Calculated properties

Formula & Space group & System & Functional & Charge-state transition level (+/−) referenced to the VBM [eV] \\
\hline
InGaZnO$_4$ & P2/m & complex formed by antisite Zn on the Ga sublattice and a vacancy on the O sublattice (ZnGa–VO), chemically ordered alloy & r²SCAN & 1.95 \\